First-principles data

[r2SCAN+rVV10] MoCrRh6 (#187): total magnetic moment = 0.00 μB per formula unit
[DFT (r2SCAN)] Tm2CdIn5 (P4/mmm) (remark: 4f moments left out): total magnetic moment = 0.00 μB/formula unit
[r2SCAN+rVV10] LaVP2 (Cmm2): magnetic moment per formula unit = 0.01 μB
[PBEsol+U+SOC] PrGeSi (#74) (remark: doubtful: the cells may differ in a second way, such as a distortion that only some of them made, so their differences needn't come from the stated change; other calculations of this phase find no net moment): total spin moment = 2.00 μB/formula unit